First-principles data

compound	symmetry	functional	result
Cs2RbCr3Se6	Cm, No. 8	r²SCAN	unit cell volume 622.8 Å³; number of atoms in the cell 24; volume per atom 25.95 Å³
Ba2Sb	Fm-3m, No. 225	r2SCAN+rVV10	volume of the unit cell 551.4 Å³; number of atoms in the cell 12
ordered SnZnSe0.5Te1.5	P3m1, No. 156	r2SCAN+rVV10	cell volume V 280.8 Å³; number of atoms in the cell 8
PbSiSb2	R3m	rev-vdW-DF2	conventional cell volume (hexagonal axes, Z = 3) 421.1 Å³
HfMnFeP2	F222	MACE-MPA-0 (machine-learned potential)	volume of the unit cell 252.9 Å³; number of atoms in the cell 20; volume per atom 12.65 Å³
barium digermanide	P4332, No. 212	PBE	cell volume V (12 atoms) 343.1 Å³
platinum monoboride	I41/amd, No. 141	HSE06	cell volume V 172.5 Å³; number of atoms in the cell 16
calcite-type gallium borate	-	HSE06	unit cell volume (hexagonal axes, 30 atoms) 257.4 Å³
InAl2BAs4	R3m, No. 160	LDA	unit cell volume (hexagonal axes) 510.1 Å³; number of atoms in the cell 24
ZrIr2Ga	I4/mmm, No. 139	HSE06	conventional cell volume (8 atoms) 125.4 Å³
YScAl2N4	Cmmm, No. 65	PBE	cell volume 178.9 Å³; number of atoms in the cell 16; volume per atom 11.18 Å³
Sr2BiSbO4BrCl	Pm	HSE06	unit cell volume (10 atoms) 223.9 Å³